| Crystal | Space group | Theory | Remark | Result |
|---|---|---|---|---|
| K₂YNb₆Cl₁₈ | R3̄, rhombohedral | r²SCAN | - | E_form -1.81 eV/atom |
| CuBr(111)B [F4̄3m] grown on Al₂O₃(0001) [R3̄c], coincidence cell 2 | - | r2SCAN+rVV10 | - | work of separation 0.680 J/m²; smallest cross-interface atomic separation 1.96 Å; interfacial dipole 0.484 eV |
| KVO(SO₄)₂ | P2₁2₁2₁, orthorhombic | r²SCAN | - | calculated smallest direct gap 1.95 eV |
| TmAgTe2 | P-421m | r²SCAN | - | elastic shear modulus 24 GPa; tensile modulus 61 GPa |
| P213 CoSi(111) on Fm-3m Rb2PbCl6(111) | - | r2SCAN+rVV10 with HSE06 band edges | this method failed a lab check: a barrier's change between two metals on one substrate | n-SBH 0.09 eV; p-SBH 2.18 eV |
| AuGeSe | Pca2₁, orthorhombic | r²SCAN | - | reflectance at a wavelength of 450 nm 47 %; reflectance at a wavelength of 550 nm 54 %; reflectance at a wavelength of 633 nm 54 %; reflectance at a wavelength of 650 nm 54 % |
| Ag₂ZnSnTeS₃ | Cm, monoclinic | r²SCAN | - | lattice thermal conductivity along the most conductive direction at 300 K (BTE, r2SCAN) 1.12 W/m-K |
| Cs₂AlBr₅ | P4/mmm, tetragonal | PBEsol | doubtful | directionally averaged hole effective mass (harmonic mean) 1.134 m_e |